DFT results

Formula, Theory, Remark, Electron barrier [eV], Hole barrier [eV]
TaRu (101)/cubic zirconia (111) interface, r2SCAN+rVV10 with HSE06 band edges, this method failed a lab check: a barrier's change between two metals on one substrate, 1.27, 3.73